At the GW (G₀W₀@HSE06) level, Sn4InBiK12O18 [Cm, no. 8] (start: HSE06) shows a calculated band gap of 4.26 eV.

According to r2SCAN meta-GGA, Ba2TaO4 [I4/mmm] has a reflectance (λ = 450 nm) of 7 % and a reflectance (λ = 550 nm) of 4 %.

According to r2SCAN+rVV10, GaPTeSe3 [P1, no. 1] has a mh* (14° from c) of 0.42 m_e, an effective mass of holes at an angle of 17° to [1−10] of 0.67 m_e and an effective mass of holes at an angle of 13° to [111] of 1.7 m_e.

At the r2SCAN+U level, PbMnS2O8 [P43212, no. 96] shows an occupation n_3p per S atom of 1.2, a VBM-referenced center of mass of the occupied S 3p partial DOS of -6.91 eV, an occupation n_2p per O atom of 4.9 and a VBM-referenced center of mass of the occupied O 2p partial DOS of -3.69 eV.

According to rVV10, C6H3I2NSe3 [P-1, no. 2] has a formation energy from the elements of 0.18 eV per atom.

According to r2SCAN+rVV10, PuPa2Cs2Te6 [C2/m, no. 12] has a total DOS at the Fermi energy calculated with SOC of 0.64 per eV per atom.

According to r2SCAN meta-GGA, AuRh6Co [P4/mmm, no. 123] (remark: not the ground state) has a magnetic moment per atom of 0.00 μB/atom.

At the r2SCAN+U level, IrCr2MnO8 [Cmmm, no. 65] shows a formation energy from the elements of -1.77 eV per atom.

At the r2SCAN meta-GGA level, Ag3Ti4 [I4/mmm, no. 139] shows a Ti 3d contribution to N(EF) in states per eV per Ti atom of 0.62 and an Ag 4d contribution to N(EF) in states per eV per Ag atom of 0.034.

At the r2SCAN+SOC level, hexagonal Na3Sb (remark: The undoped crystal's own electrons and holes change the coefficient by 10 μV/K or more up to 10¹⁸ per cm³ at 900 K, and the second set's often at heavier doping and lower temperature too. Those values hang on the gap, and on giving electrons and holes the same relaxation time. r2SCAN usually makes a gap too narrow. HSE06 gives these bands a gap of 0.85 eV) shows an undoped Seebeck coefficient at 600 K of -570 uV/K and an undoped Seebeck coefficient at 900 K of -390 uV/K.

At the r2SCAN meta-GGA level, Cr4InCoSe8 [F-43m, no. 216] shows a volume dependence of the magnetic moment, ∂ln m/∂ln V of 0.51 and a bulk modulus of 71.9 GPa.

According to r2SCAN meta-GGA, ScZr2Cu3 [Cmmm] has an electric field gradient Vzz at Sc of -0.58 ×10²¹ V/m², an electric field gradient asymmetry η at the scandium nucleus of 0.32, a magnitude of CQ(Sc) of 3.11 MHz and a highest Sc NQR frequency of 0.659 MHz.

At the r2SCAN meta-GGA level, ZnTiGe [P4/nmm, no. 129] shows a formation energy from the elements of -0.37 eV per atom.

According to r2SCAN+D3(BJ)-ATM, YNaSeTe [I212121, no. 24] (under biaxial strain of +1.6% in the (001) plane) has an average ε∞ of 5.136 and an isotropically averaged refractive index n(λ → ∞) of 2.266.

At the r2SCAN meta-GGA level, HfZrNbPd [P4mm] shows a calculated energy gap including spin-orbit interaction of 0.00 eV.

In experiments on Be2C (Fm-3m), the formation enthalpy is -117.2 kJ/mol, or -0.4049 eV/atom (298 K). According to r2SCAN+rVV10, Be2C [Fm-3m] has a formation energy from the elements of -0.30 eV per atom.

At the r2SCAN meta-GGA level, HfTiMnIn [P4mm] shows a Hf 5d contribution to N(EF) in states per eV per Hf atom of 0.50, a Ti 3d contribution to N(EF) in states per eV per Ti atom of 0.69, a Mn 3d contribution to N(EF) in states per eV per Mn atom of 0.67, an In 5s contribution to N(EF) in states per eV per In atom of 0.018 and an In 5p contribution to N(EF) in states per eV per In atom of 0.17.

At the r2SCAN meta-GGA level, VGa2LiN4 [Pmn21, no. 31] shows an atomic volume of 11.2 Å^3/atom.

According to DD-RSH-CAM, a beryllium-for-molybdenum substitution in 2H-MoS2 (remark: further charges may be stable) has a (−1/0) charge transition level above the VBM of 0.40 eV and a (−1/0) charge transition level below the CBM of 1.07 eV.

According to r2SCAN meta-GGA, Pt2RhSr6 [P-31m, no. 162] has a λ at the reflectance dip of 420 nm and a reflectance at the local minimum of the reflection spectrum of 33 %.

According to r2SCAN+SOC, SnSc3B [Pm-3m, no. 221] (remark: The undoped crystal's own electrons and holes change the coefficient by 10 μV/K or more up to 10²¹ per cm³ at 300 K, up to 10²¹ at 600 K and up to 10²¹ at 900 K, and the second set's often at heavier doping and lower temperature too. Those values hang on the overlap, and on giving electrons and holes the same relaxation time. r2SCAN can close a real gap. HSE06 gives these bands no gap) has a σ/τ at zero doping and T = 300 K of 47 ×10¹⁸ per Ω m s, a σ/τ at zero doping and T = 600 K of 52 ×10¹⁸ per Ω m s and a σ/τ at zero doping and T = 900 K of 59 ×10¹⁸ per Ω m s.

At the r2SCAN meta-GGA level, NiMnSc6 [Amm2, no. 38] shows a theoretical density of 3.75 g/cc, an energy relative to competing phases of 22 meV/atom, a cohesive energy (E_coh) of 4.14 eV per atom and a density of states at the Fermi level of 0.96 per eV per atom.

According to MS-B86bl, NbAu [Pmma] (on the lattice of NbPt) (remark: doubtful) has a Fermi velocity averaged over the Fermi surface of 4.440 10⁵ m/s.

According to PET-OMat-S (machine-learned potential), PbSi3 [C2/m, no. 12] has a lowest ω_opt(Γ) (< 0 if imaginary) of 31.73 1/cm.